Computed values

## WPdPt in Cmcm, +2.4% biaxial strain in the (100) plane
vdW-DF3-opt1 results
mean density of states in a window of roughly ±0.2 eV centred on E$_F$: 0.647 states/eV per atom

## CdHgTe2 in P4/mmm
r2SCAN results
mean density of states in a window of roughly ±0.2 eV centred on E$_F$: 0.446 states/eV per atom
mean carrier speed at the Fermi energy: 6.317 10⁵ m/s
polycrystalline shear modulus in the Voigt-Reuss-Hill approximation: 22.01 GPa
E$_{VRH}$: 58.07 GPa
C$_{11}$: 83.59 GPa
C$_{12}$: 42.31 GPa

## Y4HfRh5 in P4/mmm, +1% uniaxial strain along [001]
HLE17 results
mean density of states in a window of roughly ±0.2 eV centred on E$_F$: 0.503 states/eV per atom

## VTiTa$_2$Si$_4$ in Pmm2, no. 25
PBEsol results
mean density of states in a window of roughly ±0.2 eV centred on E$_F$: 0.486 states/eV per atom
polycrystalline shear modulus in the Voigt-Reuss-Hill approximation: 66.92 GPa
E$_{VRH}$: 178.4 GPa
polycrystalline Poisson's ratio ν (Hill average): 0.333
longitudinal wave speed c$_L$ in a polycrystal: 5.746 km/s
isotropic aggregate V$_S$: 2.875 km/s

## CaNi3 in R-3m
OFR2 results
mean density of states in a window of roughly ±0.2 eV centred on E$_F$: 0.952 states/eV per atom
mean carrier speed at the Fermi energy: 2.835 10⁵ m/s

## ordered BaAu$_3$Si$_{0.5}$Ge$_{0.5}$ in P4mm, no. 99, pressure: 6 GPa
mBEEF results
remark: doubtful: the k-mesh, or the interpolation on it, may be too coarse
mean density of states in a window of roughly ±0.2 eV centred on E$_F$: 0.411 states/eV per atom

## Co$_2$ReSi in Fm$\bar{3}$m, no. 225, in the MnCo$_2$Si lattice
HSE06 results
mean density of states in a window of roughly ±0.2 eV centred on E$_F$: 0.242 states/eV per atom
spin polarization near the Fermi level: 66.46 %
largest local magnetic moment (spin contribution): 1.731 μ_B

## Sn$_2$AsSe in R$\bar{3}$m, no. 166
HSE06 results
mean density of states in a window of roughly ±0.2 eV centred on E$_F$: 0.469 states/eV per atom
mean carrier speed at the Fermi energy: 7.294 10⁵ m/s

## Ga$_3$As$_2$Sb in Immm, no. 71, in the In$_3$As$_2$Sb lattice
HSE06 results
mean density of states in a window of roughly ±0.2 eV centred on E$_F$: 0.530 states/eV per atom

## LiMoOsGa in F-43m, on the lattice of LiMoOsAl
HSE06 results
mean density of states in a window of roughly ±0.2 eV centred on E$_F$: 0.041 states/eV per atom

## SnInAg in C2/m, no. 12, +2% axial strain in the [001] direction
PBEsol results
mean density of states in a window of roughly ±0.2 eV centred on E$_F$: 0.451 states/eV per atom

## LaPt in P63/mmc
WC results
mean density of states in a window of roughly ±0.2 eV centred on E$_F$: 0.557 states/eV per atom
mean carrier speed at the Fermi energy: 5.979 10⁵ m/s
polycrystalline shear modulus in the Voigt-Reuss-Hill approximation: 24.55 GPa
E$_{VRH}$: 67.62 GPa
C$_{11}$: 125.3 GPa
C$_{12}$: 87.71 GPa